{"compound": "ThPtGe", "space_group": "P63mc", "method": "r²SCAN", "energy above competing phases [meV/atom]": -86, "states at Fermi level [per eV per atom]": 0.22}
{"compound": "SnNiLa", "space_group": "No. 187", "method": "r²SCAN", "energy above competing phases [meV/atom]": 46, "states at Fermi level [per eV per atom]": 0.78}